Simulation summary

## La₆SCl₈ (R3̄, #148)
r2SCAN+rVV10 results
hull distance: 50 meV/atom
cohesion energy: 4.94 eV per atom
D(EF): 0.48 per eV per atom
band-structure Sommerfeld coefficient γ_band: 17.1 mJ/(mol K²)
density ρ: 4.63 g/cm^3

## Mg8AgAu2 (C2/m)
r2SCAN results
hull distance: 94 meV/atom
cohesion energy: 2.39 eV per atom
D(EF): 0.32 per eV per atom
band-structure Sommerfeld coefficient γ_band: 8.4 mJ/(mol K²)
density ρ: 5.03 g/cm^3
ΔHf (incl. SOC): -0.279 eV per atom

## silver hafnium sulfide Ag₃Hf₃S₈ (R3̄m, #166)
r2SCAN results
hull distance: 33 meV/atom
cohesion energy: 4.84 eV per atom
D(EF): 0.39 per eV per atom
band-structure Sommerfeld coefficient γ_band: 12.7 mJ/(mol K²)
density ρ: 6.01 g/cm^3
ΔHf (incl. SOC): -1.167 eV per atom

## intermetallic WPt₉In₂ (P4/mmm, #123)
r2SCAN results
hull distance: 0.0 meV/atom
cohesion energy: 5.72 eV per atom
D(EF): 0.40 per eV per atom
band-structure Sommerfeld coefficient γ_band: 11.3 mJ/(mol K²)
density ρ: 18.88 g/cm^3
ΔHf (incl. SOC): -0.367 eV per atom

## iron platinum oxide FePtO₄ (Cmmm, #65)
r2SCAN+U results
hull distance: 21 meV/atom
D(EF): 0.41 per eV per atom
band-structure Sommerfeld coefficient γ_band: 5.76 mJ/(mol K²)
density ρ: 8.13 g/cm^3
ΔHf (incl. SOC): -1.069 eV per atom

## intermetallic NbCuIn (I4mm, #107)
r2SCAN results
hull distance: 66 meV/atom
cohesion energy: 4.25 eV per atom
D(EF): 0.35 per eV per atom
band-structure Sommerfeld coefficient γ_band: 2.49 mJ/(mol K²)
density ρ: 8.95 g/cm^3

## Ti₄SiPN₂ (P6̄m2, #187)
r2SCAN results
hull distance: 81 meV/atom
cohesion energy: 5.96 eV per atom
D(EF): 0.35 per eV per atom
band-structure Sommerfeld coefficient γ_band: 6.48 mJ/(mol K²)
density ρ: 4.72 g/cm^3

## magnesium niobium sulfide MgNb₄S₈ (P6₃/mmc, #194)
r2SCAN results
hull distance: 0.0 meV/atom
cohesion energy: 5.31 eV per atom
D(EF): 0.35 per eV per atom
band-structure Sommerfeld coefficient γ_band: 10.7 mJ/(mol K²)
density ρ: 4.31 g/cm^3

## LaPd4Si2 (P42/mnm)
r2SCAN results
hull distance: 49 meV/atom
cohesion energy: 5.06 eV per atom
D(EF): 0.50 per eV per atom
band-structure Sommerfeld coefficient γ_band: 8.26 mJ/(mol K²)
density ρ: 8.65 g/cm^3

## yttrium cobalt germanide Y₂Co₃Ge (P6₃/mmc, #194)
r2SCAN results
hull distance: 129 meV/atom
cohesion energy: 4.71 eV per atom
D(EF): 0.47 per eV per atom
band-structure Sommerfeld coefficient γ_band: 6.72 mJ/(mol K²)
density ρ: 7.19 g/cm^3

## Y2ScAlC (P4/mmm)
r2SCAN results
hull distance: 16 meV/atom
cohesion energy: 5.27 eV per atom
D(EF): 0.14 per eV per atom
band-structure Sommerfeld coefficient γ_band: 1.70 mJ/(mol K²)
density ρ: 4.02 g/cm^3

## intermetallic Li₄AuTl₃ (P4/mmm, #123)
r2SCAN results
hull distance: 0.0 meV/atom
cohesion energy: 2.32 eV per atom
D(EF): 0.31 per eV per atom
band-structure Sommerfeld coefficient γ_band: 5.84 mJ/(mol K²)
density ρ: 9.16 g/cm^3
ΔHf (incl. SOC): -0.347 eV per atom

## LaZrAs (P4/nmm)
r2SCAN+rVV10 results
hull distance: 70 meV/atom
cohesion energy: 5.58 eV per atom
D(EF): 0.44 per eV per atom
band-structure Sommerfeld coefficient γ_band: 3.09 mJ/(mol K²)
density ρ: 6.80 g/cm^3

## Mn2Zn6Al (Fmmm)
r2SCAN results
hull distance: 28 meV/atom
cohesion energy: 2.19 eV per atom
D(EF): 0.39 per eV per atom
band-structure Sommerfeld coefficient γ_band: 8.37 mJ/(mol K²)
density ρ: 6.98 g/cm^3

## ordered Ba₁.₅Sr₁.₅Ge₂ (Amm2, #38)
r2SCAN results
hull distance: 88 meV/atom
cohesion energy: 3.30 eV per atom
D(EF): 0.84 per eV per atom
band-structure Sommerfeld coefficient γ_band: 9.85 mJ/(mol K²)
density ρ: 4.61 g/cm^3

## intermetallic MgHfPt₄Zn₂ (P4/mmm, #123)
r2SCAN results
hull distance: 25 meV/atom
cohesion energy: 5.08 eV per atom
D(EF): 0.28 per eV per atom
band-structure Sommerfeld coefficient γ_band: 5.20 mJ/(mol K²)
density ρ: 14.86 g/cm^3
ΔHf (incl. SOC): -0.830 eV per atom